* ordered Ba2Zn0.5Cd0.5Sn (R-3m, No. 166): DFT-PBE cell volume (hexagonal axes) 903.6 Å³, number of atoms in the cell 24
* elpasolite (NaK2AlF6): DFT-PBEsol volume of the conventional unit cell (Z = 4) 535.5 Å³, volume per atom 13.39 Å³
* IrAl4Ge (I4_1/amd, No. 141): DFT-r2SCAN conventional cell volume (24 atoms) 423.4 Å³
* NaLiC12 (P-6m2, No. 187): DFT-r2SCAN conventional cell volume 130.9 Å³, number of formula units Z 1
* Sc2Fe2Al (Immm, No. 71): DFT-r2SCAN volume of the conventional unit cell 169.6 Å³, number of formula units Z 2
* Ni3Sb (I4/mmm, No. 139): vdW-DF3-opt2 volume of the unit cell 101.6 Å³, number of atoms in the cell 8
* SnMoTe4 (P3m1, No. 156): rev-vdW-DF2 cell volume (Z = 1) 169.7 Å³
* InAl2SeS2 (C2/m, No. 12): r2SCAN+D3(BJ) unit cell volume (24 atoms) 592.8 Å³, volume per atom 24.70 Å³
* ZnSiN2 (P-6m2): PBE+D3(BJ) volume of the conventional unit cell 46.16 Å³, number of formula units Z 1, volume per atom 11.54 Å³
* samarium gallium garnet (Sm3Ga5O12): DFT-HSE06 unit cell volume 1920 Å³, number of atoms in the cell 160, volume per atom 12.00 Å³
* zinc-blende BP (F-43m): DFT-PBEsol volume of the conventional unit cell (8 atoms) 92.36 Å³
* Mg4CuAl (I422, No. 97): PET-OMat-S (machine-learned potential) unit cell volume (Z = 2) 235.3 Å³
* GaIn3N4 (Imm2, No. 44): DFT-r2SCAN cell volume 224.0 Å³, number of formula units Z 2
* TaCo4Al5 (P4/mmm, No. 123): PET-OMat-S (machine-learned potential) cell volume V (10 atoms) 126.1 Å³
* Pb6Te3Se2S (Pmm2): GFN1-xTB (tight binding) cell volume V (Z = 1) 333.7 Å³
* Au2SiSe3 (Cmc2_1, No. 36): r2SCAN+D3(BJ) unit cell volume (24 atoms) 601.1 Å³, volume per atom 25.04 Å³